First-principles data

compound & space group & system & method & result \\
\hline
rock-salt YSe & Fm-3m & +2% biaxial (001) strain at constant perpendicular cell length & r2SCAN & resistivity times mean free path, ρλ (in the basal plane) 11.22 10⁻¹⁶ Ω m²; resistivity times mean free path, ρλ (along c) 10.69 10⁻¹⁶ Ω m²; energy relative to the unstrained cell 12.97 meV/atom; mean in-plane stress, positive in tension 4.046 GPa \\
TaRhAl$_{2}$ & P4/mmm & at the lattice parameters of TaRhCo$_{2}$ & r2SCAN & resistivity times mean free path, ρλ (in the basal plane) 8.404 10⁻¹⁶ Ω m²; resistivity times mean free path, ρλ (along c) 15.28 10⁻¹⁶ Ω m² \\
Ba$_{2}$N & R-3m & 0.5 GPa & r2SCAN & resistivity times mean free path, ρλ (in the basal plane) 26.13 10⁻¹⁶ Ω m²; resistivity times mean free path, ρλ (along c) 171.2 10⁻¹⁶ Ω m² \\
hcp Li & P63/mmc & +1.5% uniaxial strain along [0001] & PBE & resistivity times mean free path, ρλ (in the basal plane) 9.233 10⁻¹⁶ Ω m²; resistivity times mean free path, ρλ (along c) 10.38 10⁻¹⁶ Ω m² \\
Hf2CB & R-3m & - & PBEsol & resistivity times mean free path, ρλ (in the basal plane) 8.767 10⁻¹⁶ Ω m²; resistivity times mean free path, ρλ (along c) 17.32 10⁻¹⁶ Ω m² \\
hcp Ag & - & - & r2SCAN & resistivity times mean free path, ρλ (in the basal plane) 8.288 10⁻¹⁶ Ω m²; resistivity times mean free path, ρλ (along c) 8.838 10⁻¹⁶ Ω m² \\
WCu$_{2}$Pt & P4/mmm & at the lattice parameters of WMo$_{2}$Pt & PBEsol & resistivity times mean free path, ρλ (in the basal plane) 5.890 10⁻¹⁶ Ω m²; resistivity times mean free path, ρλ (along c) 14.05 10⁻¹⁶ Ω m² \\
AlCu & R-3m & - & PBEsol & resistivity times mean free path, ρλ (in the basal plane) 6.655 10⁻¹⁶ Ω m²; resistivity times mean free path, ρλ (along c) 9.915 10⁻¹⁶ Ω m² \\
VNbN$_{2}$ & P-6m2 & - & PBEsol & resistivity times mean free path, ρλ (in the basal plane) 20.02 10⁻¹⁶ Ω m²; resistivity times mean free path, ρλ (along c) 15.47 10⁻¹⁶ Ω m² \\
TiW$_{3}$ & P4/mmm & - & PBEsol & resistivity times mean free path, ρλ (in the basal plane) 6.675 10⁻¹⁶ Ω m²; resistivity times mean free path, ρλ (along c) 7.478 10⁻¹⁶ Ω m² \\
MoTiN2 & P-6m2 & on the lattice of HfTiN2 & r2SCAN & resistivity times mean free path, ρλ (in the basal plane) 9.842 10⁻¹⁶ Ω m²; resistivity times mean free path, ρλ (along c) 8.962 10⁻¹⁶ Ω m² \\
hcp Hf & P6$_{3}$/mmc & - & r2SCAN & resistivity times mean free path, ρλ (in the basal plane) 15.16 10⁻¹⁶ Ω m²; resistivity times mean free path, ρλ (along c) 12.25 10⁻¹⁶ Ω m² \\